First-principles data

With r2SCAN, we obtain for monoclinic LaMoO4Cl [No. 12] a mean Bader basin volume (La) of 18.6 Å³, a mean Bader basin volume (Mo) of 11.2 Å³, a mean Bader basin volume (O) of 17.4 Å³ and a mean Bader basin volume (Cl) of 33.3 Å³.
With r2SCAN, we obtain for orthorhombic LaNiIn4 [No. 51] an electrons per atom (filled shells, La 5d) of 2.2, a band centre from the Fermi level (filled shells, La 5d) of -2.32 eV, an electrons per atom (filled shells, La 4f) of 0.2, a band centre from the Fermi level (filled shells, La 4f) of -1.40 eV, an electrons per atom (filled shells, Ni 3d) of 8.9 and a band centre from the Fermi level (filled shells, Ni 3d) of -2.07 eV.
With r2SCAN+rVV10, we obtain for monoclinic K2SrHfTe4 [No. 10] an electrons per atom (filled shells, K 3p) of 6.0, a band centre from the valence band top (filled shells, K 3p) of -14.21 eV, an electrons per atom (filled shells, Hf 5d) of 2.6, an electrons per atom (filled shells, Te 5s) of 1.8, a band centre from the valence band top (filled shells, Te 5s) of -10.45 eV and an electrons per atom (filled shells, Te 5p) of 5.0.
Calculations on Sm on the Zr site in monoclinic ZrO2 [No. 14] (defect formation energy minimized over growth conditions) with r2SCAN with HSE06 band edges (remark: further charges may be stable) yield a formation energy with Fermi level in mid gap of 0.37 eV.
Calculations on triclinic C10H23NOZn [No. 2] with r2SCAN+rVV10 shifted to the HSE06 gap yield a refractive index at long wavelengths of 1.60, an electronic permittivity of 2.55, a refractive index at 589 nm of 1.61, a birefringence at long wavelengths of 0.017, a birefringence at 589 nm of 0.019 and a Abbe number of 57.
With r2SCAN, we obtain for orthorhombic Au14ZnGa [No. 65] a nearest neighbours (Au–Ga) of 2.82 Å, a nearest neighbours (Au–Zn) of 2.83 Å and a nearest neighbours (Au–Au) of 2.85 Å.
Calculations on a (10-10)-oriented surface of trigonal V2Mo3Cr4 [No. 164] (3.6 Å thick film) with HSEsol yield a work function of 4.02 eV.
With DD-RSH-CAM, we obtain for monoclinic BeAl4S7 [No. 5] a calculated band gap of 4.46 eV.
With r2SCAN, we obtain for GaRhTaO6 [P42nm] a mean electron mass of 5.60 m_e.
With r2SCAN, we obtain for orthorhombic FeCo4Zn2 [No. 65] a colour CIELAB (L*) of 81, a colour CIELAB (a*) of -1, a colour CIELAB (b*) of 4 and a colour CIELAB (C*) of 5.
With r2SCAN+U, we obtain for KBa2PuO6 [P21/c] a net moment of 0.10 μB/atom.
Calculations on ZnBeC8O8N12H20Cl4 [P-1] with HSE06+D3 yield a calculated band gap of 6.03 eV.